r²SCAN run on Y5Ag4Au in P4/mmm finished: 400–700 nm absorption cross section per volume of a sphere in water in the small-particle limit = 34 μm²/μm³, 700–1350 nm absorption cross section per volume of a sphere in water in the small-particle limit = 7.1 μm²/μm³
r²SCAN run on Pd4Pt4Zn in I4/mmm finished: 400–700 nm absorption cross section per volume of a sphere in water in the small-particle limit = 15 μm²/μm³, 700–1350 nm absorption cross section per volume of a sphere in water in the small-particle limit = 2.9 μm²/μm³
r²SCAN run on orthorhombic Ca2Pt3Ge5 in Ibam, no. 72 finished: 400–700 nm absorption cross section per volume of a sphere in water in the small-particle limit = 18 μm²/μm³, 700–1350 nm absorption cross section per volume of a sphere in water in the small-particle limit = 5.5 μm²/μm³
r²SCAN run on rhombohedral Mn3Ni4Zn in R-3m, no. 166 finished: 400–700 nm absorption cross section per volume of a sphere in water in the small-particle limit = 20 μm²/μm³, 700–1350 nm absorption cross section per volume of a sphere in water in the small-particle limit = 7.1 μm²/μm³
r²SCAN run on trigonal ZrNiPdAl in P-3m1, no. 164 finished: 400–700 nm absorption cross section per volume of a sphere in water in the small-particle limit = 13 μm²/μm³, 700–1350 nm absorption cross section per volume of a sphere in water in the small-particle limit = 7.5 μm²/μm³
r²SCAN run on orthorhombic Nb6Mo5Pt in Immm, no. 71 finished: 400–700 nm absorption cross section per volume of a sphere in water in the small-particle limit = 11 μm²/μm³, 700–1350 nm absorption cross section per volume of a sphere in water in the small-particle limit = 2.9 μm²/μm³
r²SCAN run on orthorhombic La5Al2Ge2 in Cmce, no. 64 finished: 400–700 nm absorption cross section per volume of a sphere in water in the small-particle limit = 19 μm²/μm³, 700–1350 nm absorption cross section per volume of a sphere in water in the small-particle limit = 6.3 μm²/μm³
r2SCAN+U run on cubic BaLa3Mn4O12 in Im-3m, no. 229 finished: 400–700 nm absorption cross section per volume of a sphere in water in the small-particle limit = 15 μm²/μm³, 700–1350 nm absorption cross section per volume of a sphere in water in the small-particle limit = 23 μm²/μm³
r²SCAN run on Pd5Sb in Cmmm finished: 400–700 nm absorption cross section per volume of a sphere in water in the small-particle limit = 17 μm²/μm³, 700–1350 nm absorption cross section per volume of a sphere in water in the small-particle limit = 4.2 μm²/μm³
r²SCAN run on tetragonal Ca2LaZn2 in P4/mbm, no. 127 finished: 400–700 nm absorption cross section per volume of a sphere in water in the small-particle limit = 28 μm²/μm³, 700–1350 nm absorption cross section per volume of a sphere in water in the small-particle limit = 6.3 μm²/μm³
r²SCAN run on orthorhombic Y2NiGaGe5 in Amm2, no. 38 finished: 400–700 nm absorption cross section per volume of a sphere in water in the small-particle limit = 15 μm²/μm³, 700–1350 nm absorption cross section per volume of a sphere in water in the small-particle limit = 4.9 μm²/μm³
r²SCAN run on Rh6Zn5Sb in Immm finished: 400–700 nm absorption cross section per volume of a sphere in water in the small-particle limit = 17 μm²/μm³, 700–1350 nm absorption cross section per volume of a sphere in water in the small-particle limit = 7.1 μm²/μm³